First-principles data

- Ba3YWAs5 (P-1): DFT (r2SCAN) magnetic moment per formula unit 0.00 μB
- potassium hyperoxide (C2/c): HSE06+D3 (remark: the magnetic order is undecided) total spin moment 1.00 μB/formula unit
- NdCu4Be (P-6m2): DFT (r2SCAN) (remark: 4f moments left out) net moment per formula unit 0.00 μB
- tantalum oxide trifluoride (I4/m): r2SCAN+rVV10 total spin moment 0.00 μB per formula unit
- CaNi(CN)2 (Cm): r2SCAN+rVV10 net magnetic moment 0.00 μB per formula unit
- WOsSn (F-43m): DFT (r2SCAN) net magnetic moment 0.00 μB per formula unit
- Co3NiSiPb (P3m1): DFT (PBE) (remark: another spin order may be lower) total spin moment 2.34 μB/formula unit
- PtNi3O6 (R3): rVV10 (remark: not the ground state) magnetic moment 3.97 μB/formula unit
- MoSbF6 (P3): hybrid DFT (HSE06) (remark: not the ground state) total spin moment per formula unit 3.00 μB
- K3Ag3Sb2 (R-3m): r2SCAN+rVV10 magnetic moment per formula unit 0.00 μB
- ZnMnO2 (P3m1): r2SCAN+U net moment per formula unit 0.00 μB
- Nb12AlSiSb2 (Fm-3): DFT (r2SCAN) total spin moment 0.00 μB per formula unit
- wurtzite AlN (P63mc): hybrid DFT (HSE06) total magnetic moment per formula unit 0.00 μB
- LiMg2Be8AlN8 (P312): hybrid DFT (HSE06) magnetic moment per formula unit 0.00 μB
- phosphoryl nitride (P41): DFT (r2SCAN) magnetic moment per formula unit 0.00 μB
- HfAuGa (F-43m): DFT (PBE) magnetic moment 0.00 μB per formula unit
- CaPuTiO6 (P-31c): DFT (r2SCAN) magnetic moment per formula unit 2.00 μB
- Fe4Co3PdB4 (Amm2): BEEF-vdW (remark: another spin order may be lower) magnetic moment 10.49 μB per formula unit
- Ba2BeAs2 (Pnnm): r2SCAN+rVV10 net magnetic moment 0.00 μB/formula unit
- Ba2LaNbO6 (P21/c): DFT (r2SCAN) net magnetic moment per f.u. 0.00 μ_B
- Na8Bi3Nb5O24 (R3): DFT (r2SCAN) total spin moment 0.00 μB/formula unit
- La3IrIn (Cm): DFT (r2SCAN) total spin moment 0.00 μB/formula unit
- CsBaH3 (P4/mbm): r2SCAN+rVV10 total spin moment 0.00 μB/formula unit
- MnFeNiGa (Imm2): DFT (PBEsol) (remark: another spin order may be lower) magnetic moment per formula unit 4.01 μB
- CsLa3SbTe (I4/mmm): DFT (PBE) net magnetic moment 0.00 μB/formula unit
- tetragonal SrSnO3 (I4/mcm): DFT (r2SCAN) net magnetic moment 0.00 μB per formula unit
- Ba2Fe3F10 (P21/c): r2SCAN+U magnetic moment 0.00 μB per formula unit
- CrWF7 (P42/mmc): r2SCAN+U+rVV10 magnetic moment 0.00 μB/formula unit
- Co3MnO4 (Pmn21): r2SCAN+U (remark: the magnetic order is undecided) magnetic moment per formula unit 0.00 μB
- TiAuZn (P4mm): AM05 net moment per formula unit 0.00 μB
- Fe6MoO12 (P1): DFT (r2SCAN) net moment per formula unit 0.00 μB
- Cu2Si3B2S10 (C222): DFT (r2SCAN) magnetic moment 0.00 μB per formula unit